Simulation summary

1. triclinic CdSnGeAsP in P1, No. 1: r2SCAN+rVV10 cell volume 118.8 Å³, number of atoms in the cell 5
2. LaNi in Pnma: DFT-r2SCAN unit-cell volume (Z = 4) 180.3 Å³
3. hexagonal Cu6AuGe2 in P-62m, No. 189: DFT-r2SCAN cell volume V (Z = 1) 120.2 Å³, volume per atom 13.36 Å³
4. cubic Mo3Rh in Pm-3n, No. 223: TM cell volume (Z = 2) 121.6 Å³
5. Mg2Cd6Se4Te3S in Cm: MACE-MPA-0+D3(BJ) (machine-learned potential) unit cell volume (32 atoms) 963.9 Å³
6. tetragonal YMn2GeSi in I4mm, No. 107: DFT-PBEsol cell volume V (10 atoms) 155.9 Å³
7. tetragonal ThOS in P4/nmm, No. 129: DFT-HSE06 unit-cell volume (Z = 2) 105.7 Å³, volume per atom 17.62 Å³
8. tetragonal MgPd2Al2 in P4/mbm, No. 127: DFT-r2SCAN volume of the conventional unit cell 157.2 Å³, number of formula units Z 2
9. tetragonal AuMoF8 in I-4m2, No. 119: r2SCAN+U unit-cell volume 294.4 Å³, number of formula units Z 2
10. monoclinic AuSCl in P21/c, No. 14: HSE06+D3 unit cell volume (12 atoms) 287.5 Å³, volume per atom 23.96 Å³
11. BaSr2Pb2Nb4O15 in P3m1: MACE-MPA-0 (machine-learned potential) cell volume V 345.2 Å³, number of atoms in the cell 24
12. RuNbO5 in P4/nmm: r2SCAN+rVV10 volume of the conventional unit cell 189.7 Å³, number of formula units Z 2